Computed values

MACE-MPA-0 (machine-learned potential) run on As2HfLi5N (#123) finished: cell volume (Z = 1) = 131.9 Å³
EAM (force field) run on AgAuTi6 (#139) finished: cell volume (16 atoms) = 288.3 Å³, volume per atom = 18.02 Å³
DFT-PBE run on Cd3S2Te2Zn (#35) finished: cell volume (16 atoms) = 463.5 Å³
DFT-r2SCAN run on Au4CaLa (#119) finished: cell volume = 295.4 Å³, number of formula units Z = 2
SG4 run on AgSeTl (#129) finished: cell volume (6 atoms) = 145.3 Å³, volume per atom = 24.22 Å³
DFT-PBEsol run on Au2Cu3 (I4/mmm) finished: cell volume = 136.4 Å³, number of atoms in the cell = 10
DFT-PBEsol run on Ga2NbTi (#47) finished: cell volume = 62.16 Å³, number of atoms in the cell = 4
r2SCAN+D4 run on Cl4HgZn (#82) finished: cell volume = 323.0 Å³, number of formula units Z = 2